SrCaAs2 in P-62m by r2SCAN and r2SCAN+rVV10 → largest Pockels coefficient 0.22 pm/V, largest n3r 3.47 pm/V, largest n3r over the permittivity along the field 0.36 pm/V
VAg₃Se₂S₂ in Cmm2, no. 35 by r2SCAN and r2SCAN+rVV10 → largest Pockels coefficient 1.31 pm/V, largest n3r 18.4 pm/V, largest n3r over the permittivity along the field 2.90 pm/V
Al₂Ca₃Na₂F₁₄ in I2₁3, no. 199 by r2SCAN → largest Pockels coefficient 0.34 pm/V, largest n3r 0.95 pm/V, largest n3r over the permittivity along the field 0.14 pm/V, refractive index 1.406
AlZn₂CuTe₄ in I4̄2m, no. 121 by r2SCAN and r2SCAN+rVV10 → largest Pockels coefficient 3.44 pm/V, largest n3r 81.1 pm/V, largest n3r over the permittivity along the field 7.90 pm/V
tungsten(VI) dichloride dioxide in Pmc2₁, no. 26 by r2SCAN and r2SCAN+rVV10 → largest Pockels coefficient 28.1 pm/V, largest n3r 206 pm/V, largest n3r over the permittivity along the field 23.3 pm/V
monosodium phosphoramidate in P6₃, no. 173 by r2SCAN → largest Pockels coefficient 2.19 pm/V, largest n3r 8.12 pm/V, largest n3r over the permittivity along the field 1.59 pm/V
Cd₄OS₃ in Pmn2₁, no. 31 by r2SCAN → largest Pockels coefficient 0.82 pm/V, largest n3r 11.1 pm/V, largest n3r over the permittivity along the field 1.08 pm/V
C2H3InO5 in I-42d by r2SCAN and r2SCAN+rVV10 → largest Pockels coefficient 0.23 pm/V, largest n3r 0.99 pm/V, largest n3r over the permittivity along the field 0.18 pm/V
chalcopyrite AgGaS2 in I-42d by r2SCAN → largest Pockels coefficient 3.41 pm/V, largest n3r 53.2 pm/V, largest n3r over the permittivity along the field 5.89 pm/V
Ga₂InN₃ in Cmc2₁, no. 36 by r2SCAN → largest Pockels coefficient 1.29 pm/V, largest n3r 20.1 pm/V, largest n3r over the permittivity along the field 1.67 pm/V
CuAg₂AsO₄ in P1, no. 1 by r2SCAN → largest Pockels coefficient 21.8 pm/V, largest n3r 347 pm/V, largest n3r over the permittivity along the field 31.1 pm/V
ordered Cd₀.₅Zn₀.₅S in Cm, no. 8 by r2SCAN → largest Pockels coefficient 3.04 pm/V, largest n3r 39.7 pm/V, largest n3r over the permittivity along the field 4.42 pm/V
lithium orthoniobate in Pmn2₁, no. 31 by r2SCAN → largest Pockels coefficient 1.18 pm/V, largest n3r 6.72 pm/V, largest n3r over the permittivity along the field 0.90 pm/V
SnB₄S₇ in Pmn2₁, no. 31 by r2SCAN → largest Pockels coefficient 3.99 pm/V, largest n3r 67.6 pm/V, largest n3r over the permittivity along the field 5.97 pm/V
La2ZnTi3O10 in I-4m2 by r2SCAN → largest Pockels coefficient 1.28 pm/V, largest n3r 16.1 pm/V, largest n3r over the permittivity along the field 0.50 pm/V
α-calcium borohydride in Fddd, no. 70 by r2SCAN → largest Pockels coefficient 0.00 pm/V, largest n3r 0.00 pm/V, largest n3r over the permittivity along the field 0.00 pm/V
bismuth indate in C2/c, no. 15 by r2SCAN → largest Pockels coefficient 0.00 pm/V, largest n3r 0.00 pm/V, largest n3r over the permittivity along the field 0.00 pm/V
Bi₂TeS₂ in R3m, no. 160 by r2SCAN and r2SCAN+rVV10 → largest Pockels coefficient 8.78 pm/V, largest n3r 334 pm/V, largest n3r over the permittivity along the field 20.5 pm/V
MgZn3O4 in Cm by r2SCAN → largest Pockels coefficient 3.42 pm/V, largest n3r 25.8 pm/V, largest n3r over the permittivity along the field 3.00 pm/V
ZrCaGe₂O₇ in C2, no. 5 by r2SCAN → largest Pockels coefficient 6.02 pm/V, largest n3r 37.8 pm/V, largest n3r over the permittivity along the field 2.03 pm/V
AlCo₂Nb₂Sb in I4̄2d, no. 122 by r2SCAN → largest Pockels coefficient 2.08 pm/V, largest n3r 217 pm/V, largest n3r over the permittivity along the field 6.31 pm/V
SrCaAl2Si2N6 in P1 by r2SCAN → largest Pockels coefficient 1.72 pm/V, largest n3r 16.1 pm/V, largest n3r over the permittivity along the field 1.36 pm/V
GaSr₃Na₃P₄ in P6₃mc, no. 186 by r2SCAN and r2SCAN+rVV10 → largest Pockels coefficient 2.47 pm/V, largest n3r 45.9 pm/V, largest n3r over the permittivity along the field 2.97 pm/V
BaSrCu2Se2F2 in P4mm by r2SCAN → largest Pockels coefficient 1.75 pm/V, largest n3r 25.8 pm/V, largest n3r over the permittivity along the field 2.17 pm/V
Ba3Pb2(BO3)3Br in C2221 by r2SCAN → largest Pockels coefficient 0.46 pm/V, largest n3r 3.27 pm/V, largest n3r over the permittivity along the field 0.27 pm/V
Ga7S10 in R32 by r2SCAN → largest Pockels coefficient 0.65 pm/V, largest n3r 7.71 pm/V, largest n3r over the permittivity along the field 0.99 pm/V
AlGaMgO₄ in P4₁22, no. 91 by r2SCAN → largest Pockels coefficient 0.00 pm/V, largest n3r 0.02 pm/V, largest n3r over the permittivity along the field 0.00 pm/V
Zr2RuPtSb2 in I-42d by r2SCAN → largest Pockels coefficient 0.43 pm/V, largest n3r 27.9 pm/V, largest n3r over the permittivity along the field 1.17 pm/V
In₂Ca₃O₆ in Pmc2₁, no. 26 by r2SCAN → largest Pockels coefficient 2.55 pm/V, largest n3r 19.2 pm/V, largest n3r over the permittivity along the field 1.01 pm/V
KAg2SbS4 in I-42m by r2SCAN and r2SCAN+rVV10 → largest Pockels coefficient 6.22 pm/V, largest n3r 90.3 pm/V, largest n3r over the permittivity along the field 9.22 pm/V
W₂CuBiO₈ in P1̄, no. 2 by r2SCAN → largest Pockels coefficient 0.00 pm/V, largest n3r 0.00 pm/V, largest n3r over the permittivity along the field 0.00 pm/V
VBO₄ in I4̄, no. 82 by r2SCAN → largest Pockels coefficient 3.96 pm/V, largest n3r 25.1 pm/V, largest n3r over the permittivity along the field 3.36 pm/V